{"formula": "KCu2NbSe4", "sg": "Ama2, #40", "case": "K-on-Cu antisite (K_Cu), 4b position, fractional coordinates 0.25, 0.39, 0.25, optimal growth conditions for forming the defect", "xc": "r2SCAN+rVV10 with HSE06 band edges", "formation energy with Fermi level at valence band top (charge 0) [eV]": 1.86}
{"formula": "Ba6PtTi5O18", "sg": "P3m1, #156", "case": "evaluated at temperature T = 600 K", "xc": "DFT-r2SCAN", "lattice thermal conductivity (a) [W/(m K)]": 1.6, "lattice thermal conductivity (b) [W/(m K)]": 1.6, "lattice thermal conductivity (c) [W/(m K)]": 1.6}
{"formula": "Li4Ca3AlPN6", "sg": "P2/m, #10", "xc": "DFT-r2SCAN", "formation energy [eV/atom]": -1.04}
{"formula": "Li2NbSbO6", "sg": "R-3, #148", "case": "at the lattice parameters of Li2NbBiO6", "xc": "DFT-HSE06", "calculated band gap [eV]": 4.12}